| crystal | symmetry | system | theory | remark | result |
|---|---|---|---|---|---|
| CuTiSc2 | #123 | - | r²SCAN | - | real part of the relative permittivity at 633 nm -3.5; imaginary part of the dielectric function at 633 nm 18 |
| CaLi2SiS4 | #121 | - | PBEsol | - | volume 18.8 A^3/atom |
| Sb2S3 | C2/m | Mn on Sb's site, site 4i at 0.25 0 0.68 | r2SCAN+rVV10 with HSE06 band edges | - | (-2/-3) level relative to the valence band maximum 1.62 eV; (-2/-3) level's depth below the conduction band minimum 0.14 eV |
| Mg3CdSeTe3 | #160 | at 2 GPa | r²SCAN | - | lowest zone-center optical phonon frequency (negative if imaginary) 26.80 1/cm; direction-averaged optical dielectric constant 5.330; polarization-averaged long-wavelength refractive index 2.309 |
| AgTlFr2I6 | #225 | - | r2SCAN+rVV10 | - | imaginary part of the interband dielectric function at 3 eV 1.2; imaginary part of the interband dielectric function at 5 eV 2.3 |
| Ga2AgCuO4 | #10 | - | r²SCAN | - | avg. distance from Cu to its 2 NNs 1.900 Å; avg. distance from Ag to its 2 NNs 2.053 Å |
| GaSbO3 | #148 | 121Sb Mössbauer effect | r2SCAN+rVV10 | - | isomer shift (IS) at the Sb site relative to InSb -2.36 mm/s; quadrupolar coupling constant at the Sb nucleus 15.53 mm/s; EFG tensor eigenvalue Vzz for Sb -35.4 ×10²¹ V/m²; EFG asymmetry (Sb) 0.00 |
| C24H26CuO4 | #2 | - | HSE06 | - | calculated Eg^dir 3.65 eV |
| germanium-tellurium-selenium glass (42 at.% Ge, 35 at.% Te and 23 at.% Se) | - | - | r²SCAN | a learned potential made the glass | static dielectric constant 17.972 |
| HfS2 | #12 | - | PET-OMat-S+D3(BJ) (machine-learned potential) | - | shear modulus (VRH average) 17.34 GPa; E_VRH 45.38 GPa; VRH Poisson's ratio 0.309 |
| Fe2Sr2LiN3 | #15 | - | r²SCAN | - | elastic stiffness C44 42.2 GPa; elastic stiffness C55 56.9 GPa; elastic stiffness C66 50.9 GPa; elastic stiffness C15 -12.9 GPa; elastic stiffness C25 5.2 GPa; elastic stiffness C35 -2.5 GPa |
| RhCrAs2 | #31 | - | r²SCAN | - | plasma frequency 2.83 eV; root-mean-square Fermi velocity 3.67 ×10⁵ m/s; figure of merit ρ0λ 25.0 ×10⁻¹⁶ Ω m²; smallest principal plasma frequency 2.71 eV; plasma frequency along the direction where it is highest 2.96 eV; electrical resistivity times electron mean free path (ρ·λ) for transport along the best axis 22.7 ×10⁻¹⁶ Ω m² |
| Heusler LuNi2Sn | Fm-3m | - | r²SCAN | - | elastic stiffness C11 188 GPa; elastic stiffness C12 105 GPa; elastic stiffness C44 49.4 GPa |
| VO2F | #62 | - | HSE06 | - | calculated VBM–CBM gap 4.09 eV |
| CuAu-ordered InGaP2 | P-4m2 | Cr on Ga's site | HSE06 | - | full width at half maximum of the emission band at room temperature for electron capture at charge 0 0.26 eV |
| Mg2Ca2Ba | #127 | - | r²SCAN | - | Ba 5p orbital occupancy per atom 6.0; centroid of the occupied Ba 5p PDOS (EF = 0) -14.39 eV |
| Ba2MgCdZn2Se6 | C2/m | - | HSE06 | doubtful: it includes the strain energy of another functional's geometry | heat of formation -1.36 eV/atom |
| YSc2N3 | P-3m1 | at 600 K | r²SCAN | - | intragrain lattice thermal conductivity along a for a grain size of 100 nm 6.2 W/m-K; intragranular κ_lat along the b axis (grain size 100 nm) 6.2 W/m-K; intragrain lattice thermal conductivity along c for a grain size of 100 nm 5.1 W/m-K |
| Ca4Li2PNSe2 | #139 | - | vdW-DF | doubtful: the cell and its end members may not have kept one structure | ΔE_mix vs. P4/mmm LiCa2NSe and P4/mmm LiCa2PSe -18.16 meV atom⁻¹ |
| ZnBiBa2S5 | #36 | - | r2SCAN+rVV10 | - | EFG tensor eigenvalue Vzz for Bi -19.8 ×10²¹ V/m²; EFG asymmetry (Bi) 0.11; Bi NQCC (absolute value) 203 MHz; position of the highest-frequency peak in the bismuth NQR spectrum 33.7 MHz; EFG tensor eigenvalue Vzz for Zn 4.26 ×10²¹ V/m²; EFG asymmetry (Zn) 0.28 |
| GaIr2Mn4Si | #115 | - | r²SCAN | - | imaginary part of the interband dielectric function at 3 eV 20; imaginary part of the interband dielectric function at 5 eV 10 |
| Tl3LaTm2Se6 | C2/m | - | r2SCAN+rVV10 | - | volume 29.0 A^3/atom |
| AlY3C3 | #51 | holes | r2SCAN + spin-orbit coupling | The undoped crystal's own electrons and holes change the coefficient by 10 μV/K or more up to 10²¹ per cm³ at 300 K, up to 10²¹ at 600 K and up to 10²¹ at 900 K, and the second set's often at heavier doping and lower temperature too. Those values, of which some even have their sign reversed, hang on the overlap, and on giving electrons and holes the same relaxation time. r2SCAN can close a real gap. HSE06 gives these bands no gap | Seebeck coefficient S at T = 900 K and doping concentration 1e+18 cm⁻³ -2 μV/K; Seebeck coefficient S at T = 900 K and doping concentration 1e+19 cm⁻³ -2 μV/K; Seebeck coefficient S at T = 900 K and doping concentration 1e+21 cm⁻³ -8 μV/K |
| VCsF4 (0 1 0) surface | #13 | outermost layer Cs, subsurface Cs and 4 F | r2SCAN+U | - | displacement of surface cesium atoms away from the middle of the slab -0.81 Å |
| P63/mcm Ti5Si3(10-10) on P3221 SiO2(10-10) | - | - | r2SCAN+rVV10 | - | shortest film–substrate distance 1.94 Å; interfacial dipole -1.32 eV |
| Ga5Al2P3Sb4 | Cm | Ge substituting for Ga (site 3 of 5), 1 in 15 | r²SCAN | doubtful | total magnetic moment per cell 0.375 μB; largest single-site spin moment (m_max) 0.046 μB |
| Bi2Pb2Se5 | #164 | - | r2SCAN + spin-orbit coupling | The undoped crystal's own electrons and holes change the coefficient by 10 μV/K or more up to 10¹⁸ per cm³ at 300 K, up to 10¹⁹ at 600 K and up to 10²⁰ at 900 K, and the second set's often at heavier doping and lower temperature too. Those values hang on the gap, and on giving electrons and holes the same relaxation time. r2SCAN usually makes a gap too narrow. HSE06 gives these bands a gap of 0.30 eV | intrinsic a-axis thermopower at room temperature -96 μV/K; undoped c-axis Seebeck coefficient at 600 K 284 μV/K; undoped c-axis Seebeck coefficient at 900 K 336 μV/K |
| CrNiMg14O16 | #123 | - | r2SCAN+U | - | nickel site moment 1.44 μB; chromium site moment 2.99 μB |
| SnMgF4 | #5 | - | r2SCAN+rVV10 | - | E_hull 45 meV atom⁻¹; cohesive energy per atom 4.59 eV/atom; crystal density 4.42 g/cm3; heat of formation with spin-orbit effects included -3.108 eV/atom |
| AgPdY4 | #216 | - | r²SCAN | - | EFG tensor eigenvalue Vzz for Pd 12.9 ×10²¹ V/m²; EFG asymmetry (Pd) 0.00; Pd NQCC (absolute value) 206 MHz; position of the highest-frequency peak in the palladium NQR spectrum 61.8 MHz; EFG tensor eigenvalue Vzz for Ag 0.50 ×10²¹ V/m²; EFG asymmetry (Ag) 0.00 |
| Ba2ZnScB3O9 | #2 | holes | HSE06 + spin-orbit coupling | The holes are so heavy that they may hop rather than move in bands, which the calculation assumes | Seebeck coefficient S at T = 600 K and doping concentration 1e+18 cm⁻³ 798 μV/K; Seebeck coefficient S at T = 600 K and doping concentration 1e+19 cm⁻³ 600 μV/K; Seebeck coefficient S at T = 600 K and doping concentration 1e+20 cm⁻³ 401 μV/K; Seebeck coefficient S at T = 600 K and doping concentration 1e+21 cm⁻³ 201 μV/K |
| Gd3SbO3 | #12 | - | r²SCAN | - | bulk/shear modulus ratio 2.24; longitudinal sound velocity vL 4.52 km/s; S-wave velocity VS 2.39 km/s; average sound velocity 2.68 km/s; TD 297 K; minimum lattice thermal conductivity 0.72 W/m-K |